formula & space group & case & functional & transition level above valence band (+1/0) [eV] & transition level below conduction band (+1/0) [eV] \\
\hline
InAuS & P21/c & native indium interstitial (In_i) & r²SCAN with HSE06 band edges & 1.37 & 0.02 \\